According to r2SCAN with HSE06 band edges, V_Ag in Ag2CaO4 (I41/a) (Δμ from equilibrium with the host's decomposition products) has a formation energy with Fermi level at valence band top (charge -3) of 11.16 eV.
At the r2SCAN with HSE06 band edges level, Cl_O in alpha-strontium metasilicate (Wyckoff site 8f, x = 0.22, y = 0.41, z = 0.38, optimal growth conditions for forming this defect) shows a formation energy with Fermi level at valence band top (charge +1) of -1.70 eV, a formation energy with Fermi level at valence band top (charge 0) of 3.15 eV and a formation energy with Fermi level at valence band top (charge -1) of 7.30 eV.
At the r2SCAN+rVV10 with HSE06 band edges level, Mg_i in ordered MgTe0.5Se0.5 (Cm) (at the allowed chemical potentials that minimize its formation energy) (remark: further charges may be stable) shows a formation energy with Fermi level at valence band top (charge +2) of -2.26 eV.
At the r2SCAN with HSE06 band edges level, F_i in lithium hexafluorotantalate (R-3) (at the allowed chemical potentials that minimize its formation energy) shows a formation energy with Fermi level at valence band top (charge +1) of 0.47 eV, a formation energy with Fermi level at valence band top (charge 0) of 1.91 eV and a formation energy with Fermi level at valence band top (charge -1) of 5.19 eV.
According to r2SCAN+rVV10 with HSE06 band edges, C_O in α-lead(II) oxide (at the allowed chemical potentials that minimize its formation energy) (remark: further charges may be stable) has a formation energy with Fermi level at valence band top (charge +4) of 1.59 eV, a formation energy with Fermi level at valence band top (charge +3) of 1.63 eV, a formation energy with Fermi level at valence band top (charge +2) of 2.38 eV, a formation energy with Fermi level at valence band top (charge +1) of 3.65 eV, a formation energy with Fermi level at valence band top (charge 0) of 5.15 eV and a formation energy with Fermi level at valence band top (charge -1) of 5.92 eV.
According to r2SCAN with HSE06 band edges, interstitial H in Ag2SiSe3 (P21/c) (in the growth that favours it most) has a formation energy with Fermi level at valence band top (charge +1) of 0.56 eV and a formation energy with Fermi level at valence band top (charge -1) of 2.26 eV.
According to r2SCAN with HSE06 band edges, P on As's site in Cd2Si2AsP3 (C2) (in the growth that favours it most) has a formation energy with Fermi level at valence band top (charge 0) of -0.02 eV.
At the r2SCAN with HSE06 band edges level, O_i in calcium hydroxychloride (P63mc) (at the allowed chemical potentials that minimize its formation energy) (remark: further charges may be stable) shows a formation energy with Fermi level at valence band top (charge +1) of 1.46 eV, a formation energy with Fermi level at valence band top (charge 0) of 2.43 eV, a formation energy with Fermi level at valence band top (charge -1) of 5.66 eV and a formation energy with Fermi level at valence band top (charge -2) of 9.25 eV.